When Co3Sn2 with Pd on 4 of 12 Co sites is calculated with DFT-r2SCAN (remark: it fails the test of stability), the volume change on forming from the elements is -10.6 %, the heat of formation is -0.145 eV/atom and the energy above competing phases is 0.10 eV/atom.
When FeIr4Al3 in P4/mmm is calculated with DFT-r2SCAN, the energy above hull is 12 meV/atom, the cohesive energy is 6.32 eV/atom, the states at Fermi level is 0.38 per eV per atom, the unenhanced Sommerfeld coefficient is 7.12 mJ/(mol K²), the density is 13.96 g/cm³ and the formation energy with spin-orbit coupling is -0.801 eV/atom.
We ran DFT-r2SCAN on Ca4TlPbN2 in Amm2 and found that its energy above hull is 0.0 meV/atom, its cohesive energy is 3.69 eV/atom, its states at Fermi level is 0.20 per eV per atom, its unenhanced Sommerfeld coefficient is 3.84 mJ/(mol K²), its density is 5.62 g/cm³ and its formation energy with spin-orbit coupling is -0.861 eV/atom.
When CsSH in I4/m is calculated with r2SCAN+rVV10, the vibrational entropy (50 K) is 21.6 J/(mol K), the vibrational entropy (100 K) is 47.7 J/(mol K), the vibrational entropy (200 K) is 81.6 J/(mol K), the vibrational entropy (298 K) is 104.4 J/(mol K), the vibrational entropy (600 K) is 148.2 J/(mol K) and the vibrational entropy (1000 K) is 182.4 J/(mol K).
When La2Rh3AgGe4 in P-4m2 is calculated with DFT-r2SCAN, the energy above hull is 70 meV/atom, the cohesive energy is 5.04 eV/atom, the states at Fermi level is 0.63 per eV per atom, the unenhanced Sommerfeld coefficient is 14.9 mJ/(mol K²) and the density is 8.51 g/cm³.
We ran PET-MAD, harmonic, on a structure that the potential relaxed and DFT didn't on Li3NbO3 in Pmn21 and found that its ratio of the lowest phonon gap's upper edge to its lower (1 if there is no gap) by a learned potential is 1, its zero-point energy by a learned potential is 75.3 meV per atom and its vibrational entropy at 298 K by a learned potential is 99.4 J/(mol K).
When BaSr2Ag4 in Immm is calculated with DFT-r2SCAN, the energy above hull is 6 meV/atom, the cohesive energy is 2.73 eV/atom, the states at Fermi level is 0.50 per eV per atom, the unenhanced Sommerfeld coefficient is 8.33 mJ/(mol K²) and the density is 5.71 g/cm³.
When HfRhIrAl in I-4m2 is calculated with DFT-r2SCAN, the energy above hull is 17 meV/atom, the cohesive energy is 6.72 eV/atom, the states at Fermi level is 0.21 per eV per atom, the unenhanced Sommerfeld coefficient is 1.96 mJ/(mol K²), the density is 13.46 g/cm³ and the formation energy with spin-orbit coupling is -1.089 eV/atom.
When Li2Ca2Si2O7 in P6122 is calculated with DFT-r2SCAN, the vibrational entropy (50 K) is 9 J/(mol K), the vibrational entropy (100 K) is 43 J/(mol K), the vibrational entropy (200 K) is 127 J/(mol K), the vibrational entropy (298 K) is 207 J/(mol K), the vibrational entropy (600 K) is 387 J/(mol K) and the vibrational entropy (1000 K) is 541 J/(mol K).
When ScCr4Al8 in I4/mmm is calculated with DFT-r2SCAN, the energy above hull is 39 meV/atom, the cohesive energy is 3.86 eV/atom, the states at Fermi level is 0.32 per eV per atom, the unenhanced Sommerfeld coefficient is 9.9 mJ/(mol K²) and the density is 3.80 g/cm³.
We ran r2SCAN+rVV10 on Rb2MnSe3 in Cmcm and found that its energy above hull is 74 meV/atom, its cohesive energy is 3.25 eV/atom, its states at Fermi level is 0.09 per eV per atom, its unenhanced Sommerfeld coefficient is 1.32 mJ/(mol K²) and its density is 4.23 g/cm³.
When LuNbC2 in R-3m is calculated with r2SCAN, quasi-harmonic to first order, at constant pressure, with the electrons' part, if any, the heat capacity at constant pressure at 300 K by r2SCAN is 78.0 J/(mol K).
We ran DFT-r2SCAN on Mn2Ir5GaB2 in P4/mbm and found that its energy above hull is 0.0 meV/atom, its cohesive energy is 6.22 eV/atom, its states at Fermi level is 0.23 per eV per atom, its unenhanced Sommerfeld coefficient is 5.4 mJ/(mol K²), its density is 15.15 g/cm³ and its formation energy with spin-orbit coupling is -0.466 eV/atom.
When ZrCoSn in Pnma is calculated with DFT-r2SCAN, the energy above hull is 85 meV/atom, the cohesive energy is 4.94 eV/atom, the states at Fermi level is 0.54 per eV per atom, the unenhanced Sommerfeld coefficient is 3.81 mJ/(mol K²), the density is 8.35 g/cm³ and the formation energy with spin-orbit coupling is -0.378 eV/atom.
When YCo3Sn2 in P6/mmm is calculated with DFT-r2SCAN, the energy above hull is 280 meV/atom, the cohesive energy is 4.18 eV/atom, the states at Fermi level is 0.58 per eV per atom, the unenhanced Sommerfeld coefficient is 8.22 mJ/(mol K²), the density is 7.94 g/cm³ and the formation energy with spin-orbit coupling is -0.040 eV/atom.
We ran DFT-r2SCAN on Y4Rh7Sn6 in Im-3m and found that its energy above hull is 0.0 meV/atom, its cohesive energy is 5.23 eV/atom, its states at Fermi level is 0.49 per eV per atom, its unenhanced Sommerfeld coefficient is 19.7 mJ/(mol K²), its density is 8.91 g/cm³ and its formation energy with spin-orbit coupling is -0.863 eV/atom.
We ran PBEsol+DMFT on FeIr4Zn in P4/mmm (remark: not the ground state) and found that its electronic heat capacity coefficient γ is 23.148 mJ/(mol K²).
We ran r2SCAN, harmonic, at constant volume on CaO2 in C2/c and found that its harmonic heat capacity at 298 K by r2SCAN is 59.7 J/(mol K).
When RuCoCuAl in P4mm is calculated with PBEsol+DMFT, the electronic heat capacity coefficient γ is 19.692 mJ/(mol K²).
We ran PBEsol+DMFT on δ-Ni2Al3 and found that its electronic heat capacity coefficient γ is 3.515 mJ/(mol K²).
When SrRuO3 in I4/mcm (-1% equibiaxial strain in (110)) is calculated with PBEsol+DMFT, the electronic heat capacity coefficient γ is 36.550 mJ/(mol K²). In the lab, unstrained SrRuO3 (Pnma) shows a Sommerfeld coefficient of 33 mJ/(mol K²).
When RuCoSi in P4/nmm (-3% equibiaxial strain in (001)) is calculated with PBEsol+DMFT, the electronic heat capacity coefficient γ is 16.020 mJ/(mol K²).
We ran DFT-r2SCAN on Ag7Au3Ga in P3m1 and found that its energy above hull is 94 meV/atom, its cohesive energy is 3.01 eV/atom, its states at Fermi level is 0.33 per eV per atom, its unenhanced Sommerfeld coefficient is 8.6 mJ/(mol K²), its density is 11.78 g/cm³ and its formation energy with spin-orbit coupling is 0.010 eV/atom.
When TiNi2Cu in Pmmn is calculated with DFT-r2SCAN, the isochoric heat capacity (50 K) is 16.0 J/(mol K), the isochoric heat capacity (100 K) is 53.6 J/(mol K), the isochoric heat capacity (200 K) is 83.6 J/(mol K), the isochoric heat capacity (298 K) is 92.0 J/(mol K), the isochoric heat capacity (600 K) is 97.6 J/(mol K) and the isochoric heat capacity (1000 K) is 99.2 J/(mol K).
When Mg2Pt5Au in Pbam is calculated with DFT-r2SCAN, the energy above hull is 21 meV/atom, the cohesive energy is 4.99 eV/atom, the states at Fermi level is 0.79 per eV per atom, the unenhanced Sommerfeld coefficient is 14.80 mJ/(mol K²), the density is 16.38 g/cm³ and the formation energy with spin-orbit coupling is -0.560 eV/atom.
When Ca2Pd3As in R-3m is calculated with DFT-r2SCAN, the energy above hull is 74 meV/atom, the cohesive energy is 4.04 eV/atom, the states at Fermi level is 0.40 per eV per atom, the unenhanced Sommerfeld coefficient is 5.64 mJ/(mol K²) and the density is 6.99 g/cm³.
We ran DFT-r2SCAN on La4MgIn2 in R-3m and found that its energy above hull is 72 meV/atom, its cohesive energy is 3.56 eV/atom, its states at Fermi level is 0.62 per eV per atom, its unenhanced Sommerfeld coefficient is 10.22 mJ/(mol K²) and its density is 5.73 g/cm³.
When MgLa2Co2 in Cmmm (+2.4% strain along [001], no Poisson relaxation) is calculated with PBEsol+DMFT, the electronic heat capacity coefficient γ is 21.400 mJ/(mol K²).
When ScTiCu in P4/nmm is calculated with DFT-r2SCAN, the energy above hull is 82 meV/atom, the cohesive energy is 4.30 eV/atom, the states at Fermi level is 1.16 per eV per atom, the unenhanced Sommerfeld coefficient is 8.22 mJ/(mol K²) and the density is 4.99 g/cm³.
We ran PBEsol+DMFT on NbPt in P4/mmm and found that its electronic heat capacity coefficient γ is 3.288 mJ/(mol K²).
We ran r2SCAN+U+rVV10 on Co(NH3)2Cl2 in C2/m and found that its vibrational entropy (50 K) is 19 J/(mol K), its vibrational entropy (100 K) is 62 J/(mol K), its vibrational entropy (200 K) is 136 J/(mol K), its vibrational entropy (298 K) is 191 J/(mol K), its vibrational entropy (600 K) is 309 J/(mol K) and its vibrational entropy (1000 K) is 410 J/(mol K).
We ran DFT-r2SCAN on YbZnN in P4/nmm and found that its energy above hull is 0.0 meV/atom, its cohesive energy is 3.83 eV/atom, its states at Fermi level is 1.14 per eV per atom, its unenhanced Sommerfeld coefficient is 8.04 mJ/(mol K²), its density is 9.77 g/cm³ and its formation energy with spin-orbit coupling is -1.098 eV/atom.